DFT results

tetragonal MnFeAl4 [P4/mmm, no. 123], double counting: fixed, kelvin: 600
functional: r²SCAN+DMFT at 600 K with a fixed double counting, paramagnetic
paramagnetic DMFT band gap: 0.0 eV
largest instantaneous local magnetic moment along one axis from DMFT: 2.16 μB

orthorhombic TiFeAs [Pnma, no. 62], double counting: fixed, bands: pbesol, kelvin: 600
functional: PBEsol+DMFT at 600 K with a fixed double counting, paramagnetic
paramagnetic DMFT band gap: 0.0 eV
DMFT quasiparticle mass enhancement m*/m_b: 2.61
DMFT-calculated electronic heat capacity coefficient per f.u.: 34.6 mJ/(mol K²)
DMFT persistent local moment: 1.24 μB
largest instantaneous local magnetic moment along one axis from DMFT: 2.05 μB

rhombohedral Ti2In2N [R-3m, no. 166]
functional: r²SCAN+DMFT at 600 K with a fixed double counting, paramagnetic
paramagnetic DMFT band gap: 0.0 eV
DMFT quasiparticle mass enhancement m*/m_b: 1.17
DMFT-calculated electronic heat capacity coefficient per f.u.: 7.6 mJ/(mol K²)
equal-time local moment from DMFT: 1.544 μB
DMFT persistent local moment: 0.11 μB

Ta3SiC [Cmcm]
functional: r²SCAN+DMFT at 600 K with a fixed double counting, paramagnetic
paramagnetic DMFT band gap: 0.0 eV
DMFT quasiparticle mass enhancement m*/m_b: 1.05
DMFT-calculated electronic heat capacity coefficient per f.u.: 5.1 mJ/(mol K²)
largest instantaneous local magnetic moment along one axis from DMFT: 1.66 μB
largest long-time local moment (z component, paramagnetic DMFT): 0.00 μB

hexagonal Ti2Fe3Si [P6_3/mmc, no. 194], double counting: fixed, bands: pbesol, kelvin: 600
functional: PBEsol+DMFT at 600 K with a fixed double counting, paramagnetic
paramagnetic DMFT band gap: 0.0 eV
DMFT quasiparticle mass enhancement m*/m_b: 2.22
DMFT-calculated electronic heat capacity coefficient per f.u.: 79.7 mJ/(mol K²)
largest long-time local moment (z component, paramagnetic DMFT): 0.89 μB
largest instantaneous local magnetic moment along one axis from DMFT: 1.94 μB

L12 Fe3Pd [Pm-3m, no. 221], u: 7.0, double counting: fixed, bands: r2scan, kelvin: 600
functional: r²SCAN+DMFT at 600 K with U = 7 eV and a fixed double counting, paramagnetic
paramagnetic DMFT band gap: 0.0 eV
largest long-time local moment (z component, paramagnetic DMFT): 2.21 μB
largest instantaneous local magnetic moment along one axis from DMFT: 2.59 μB

tetragonal CoSe [P4/nmm, no. 129], double counting: fixed, bands: r2scan, kelvin: 600
functional: r²SCAN+DMFT at 600 K with a fixed double counting, paramagnetic
paramagnetic DMFT band gap: 0.0 eV
largest long-time local moment (z component, paramagnetic DMFT): 0.44 μB
largest instantaneous local magnetic moment along one axis from DMFT: 1.57 μB